Computed values

According to r2SCAN, MnSiB (P21/m) has an interband ε$_{2}$ at 3 eV of 15 and an interband ε$_{2}$ at 5 eV of 19. At the r2SCAN level, La$_{2}$RhPd (C2/m, No. 12) shows a Pd 4d PDOS per atom integrated over occupied states of 9.3 and a barycentre of the filled part of the Pd 4d band referenced to the Fermi energy of -3.31 eV. At the PBEsol+DMFT level, TiNbAl$_{6}$ (Cmme, No. 67) shows a theoretical E$_{gap}$ of 0.00 eV. At the r²SCAN+SOC level, electrons in HfNb3O6 (R-3) (remark: The undoped crystal's own electrons and holes change the coefficient by 10 μV/K or more up to 10¹⁸ per cm³ at 900 K, and the second set's often at heavier doping and lower temperature too. Those values hang on the gap, and on giving electrons and holes the same relaxation time. r2SCAN usually makes a gap too narrow. HSE06 gives these bands a gap of 2.00 eV; The electrons are so heavy that they may hop rather than move in bands, which the calculation assumes) shows a thermopower at 900 K for a doping level of 1e+18 cm⁻³ of -409 μV/K, a thermopower at 900 K for a doping level of 1e+19 cm⁻³ of -567 μV/K, a thermopower at 900 K for a doping level of 1e+20 cm⁻³ of -374 μV/K and a thermopower at 900 K for a doping level of 1e+21 cm⁻³ of -165 μV/K. At the HSE06 level, Cd$_{5}$SSe$_{3}$Te (R3m, No. 160) (under uniaxial strain of -1.2% in the [11$\bar{2}$0] direction) shows a volume of 29.3 Å^3/atom. According to HSE06, the point defect Cu$_{\mathrm{i}}$ in a-Nb$_{2}$O$_{5}$ (remark: this method failed its lab check; a learned potential made the glass; the carrier often lies away from the defect) has a standard deviation of the (+1/0) trap level above E$_{V}$ among sites of 0.14 eV and a standard deviation of the (+1/-1) trap level above E$_{V}$ among sites of 0.19 eV. According to r2SCAN, TaRhP (Pnma, No. 62) has a ΔH$_{f}$ of -0.85 eV atom⁻¹. At the r²SCAN+rVV10 with HSE06 band edges level, the point defect Ga$_{\mathrm{Ge}}$ in δ-GeS$_{2}$ (remark: further charges may be stable) shows a ZPL energy for electron capture by the 0 charge state of 2.39 eV, a Franck–Condon relaxation energy on electron trapping by the 0 charge state of 0.55 eV, a ⟨ħω⟩ (e⁻ capture, initial q = 0) of 28 meV, a S (Huang–Rhys, lower bound) for e⁻ capture at q = 0 of 19.9, a classical energy barrier to non-radiative electron capture by the defect in charge state 0 of 1.52 eV and an emission peak energy for radiative electron capture in charge state 0 of 1.83 eV. At the r²SCAN+rVV10 level, Rb3Y3PuSe8 (R-3m) shows an atomisation energy per atom of 4.66 eV atom⁻¹, a calculated density of 4.83 g cm⁻³ and a formation energy per atom including spin-orbit coupling of -1.943 eV atom⁻¹. At the r²SCAN+rVV10 level, the gold(001)/baddeleyite-structured hafnium oxide (001) interface shows a separation between the metal and substrate slabs of 2.05 angstrom. According to r²SCAN+rVV10, Li$_{2}$NbBr$_{6}$ (R$\bar{3}$, No. 148) has a magnetic moment of 0.11 μ_B/atom. According to HSE06+SOC, the InAsP (P content 50%)/In$_{0.5}$Al$_{0.125}$Ga$_{0.375}$As interface, (001) orientation, at the in-plane lattice constant of InP has a CBO (second layer − the first layer) of 0.055 eV, a VBO (first layer − the second layer) of -0.065 eV, a theoretical band gap E$_{g}$ of the first layer of 0.834 eV and a theoretical band gap E$_{g}$ of the second layer of 0.825 eV. According to rigid-ion Morse (force field), SnSi$_{2}$O$_{6}$ (C222, No. 21) (C222 site ordering, fraction of unlike pairs = 33%) has an E − E(C222 order, 67% unlike pairs) of 30.70 meV per atom. According to r2SCAN, NaNbS$_{6}$ (Cc, No. 9) has a frequency of the most intense IR-active phonon of 285 cm⁻¹, a maximum IR mode intensity of 151 km/mol, a total integrated IR intensity of 896 km/mol and an ω$_{LO}$,max of 524 cm⁻¹. According to r²SCAN+rVV10, Cu$_{2}$Te (C2/m, No. 12) has a density of states at the Fermi level with spin-orbit coupling of 0.23 per eV per atom. At the r2SCAN level, GaRh3O6 (R3) shows a magnetic moment of 0.00 μ_B/atom. At the r²SCAN+rVV10 with HSE06 band edges level, the point defect Cd$_{\mathrm{i}}$ in wurtzite CdS (remark: further charges may be stable) shows a zero-phonon line energy E$_{ZPL}$ for capture of a hole by the defect with charge +1 of 1.82 eV, a lattice relaxation energy for hole capture by the +1 charge state of 0.52 eV, a mean phonon energy ħω for hole capture at q = +1 of 23 meV, a HR factor S, lower limit (h⁺ capture, charge state +1) of 22.7, a classical activation barrier to radiationless hole capture at a centre of charge +1 of 0.81 eV and an emission maximum assuming radiative hole capture by a center of charge +1 of 1.30 eV. According to r²SCAN+SOC, Ba$_{2}$Pd(PO$_{4}$)$_{2}$ (C2/m, No. 12) (remark: The holes are so heavy that they may hop rather than move in bands, which the calculation assumes) has a 900 K conductivity-to-relaxation-time ratio (undoped) of 0.00014 ×10¹⁸ per Ω m s. At the r²SCAN+rVV10 level, Na3PrCl6 (R3) (remark: 4f levels left out) shows an E$_{hull}$ of 54 meV per atom and a calculated density of 2.65 g cm⁻³. At the r2SCAN level, Y$_{2}$Co$_{3}$Ru (R$\bar{3}$m, No. 166) shows a maximum local moment m$_{max}$ of 1.68 μ_B, a μ$_{0M}$ of 0.53 T, an absolute value of the spin polarization at E$_{F}$ of 34 % and an E(lowest non-FM order) − E(FM) of 40 meV per magnetic atom. According to r²SCAN+rVV10, Fm-3m LaSe(100) on Pm-3m TlCl(100) (remark: this method failed a lab check: work of separation) has an interfacial work of separation of 0.68 J/m2. At the HSE06 level, In on Ga's site next to interstitial H in wurtzite GaN (P63mc) shows a trap level E$_{t}$ − E$_{v}$ (-1/+1) of 2.83 eV and a trap depth E$_{c}$ − E$_{t}$ (-1/+1) of 0.37 eV. At the r²SCAN+U level, Mg$_{3}$Ni$_{3}$MnO$_{8}$ (R$\bar{3}$m, No. 166) (calculated at 600 K) shows a median heat-carrier MFP of 19 nm, a median heat-carrier speed of 4.3 km/s and a median relaxation time τ of the heat carriers of 4.4 ps. According to r²SCAN+rVV10 with HSE06 band edges, germanium dioxide (101) (P4$_{2}$/mnm) covered by lanthanum vanadate (011) (P2$_{1}$/c) has a VBO (film − the substrate) of -0.41 eV and a CBO (film − the substrate) of 0.96 eV. At the r2SCAN level, LaMnNi4H7 (F-43m) shows a μ$_{0M}$ of 0.32 T and a spin polarisation at the Fermi level of 76 %. At the HSE06 level, mobile electrons in CsNdS$_{2}$ (R$\bar{3}$m, No. 166) shows a thermopower at 600 K for a doping level of 1e+18 cm⁻³ of -608 μV/K, a thermopower at 600 K for a doping level of 1e+19 cm⁻³ of -410 μV/K, a thermopower at 600 K for a doping level of 1e+20 cm⁻³ of -219 μV/K and a thermopower at 600 K for a doping level of 1e+21 cm⁻³ of -73 μV/K. At the r²SCAN+rVV10 with HSE06 band edges level, cadmium sulfide (110) (F$\bar{4}$3m) covered by calcium peroxide (001) (I4/mmm) shows a VBO (film − the substrate) of -0.27 eV and a CBO (film − the substrate) of 2.73 eV. At the r2SCAN level, BiPS$_{4}$ (Ibca, No. 73) shows a ΔH$_{f}$ of -0.37 eV atom⁻¹. According to r2SCAN, CoS$_{2}$ (C2/m, No. 12) has a ρλ product along the least favorable axis of 175 ×10⁻¹⁶ Ω m². According to r2SCAN, Er$_{2}$Au (Pnma, No. 62) has a ρλ product along the least favorable axis of 29.0 ×10⁻¹⁶ Ω m². According to r²SCAN+rVV10, Cd(0001) on YF3(010) (β-YF3 structure) (remark: this method failed a lab check: a work of adhesion's change between two substrates) has an interfacial work of separation of 0.300 J/m2, an interfacial work of adhesion (bounded above by 2γ of the metal) of 0.302 J/m2 and a contact angle θ of 110 °. According to r²SCAN+rVV10, CrNbS$_{5}$ (P2$_{1}$/m, No. 11) has a 1D u$_{rms}$(Cr) at 298 K of 0.090 angstrom, a 1D u$_{rms}$(Nb) at 298 K of 0.074 angstrom and a 1D u$_{rms}$(S) at 298 K of 0.089 angstrom.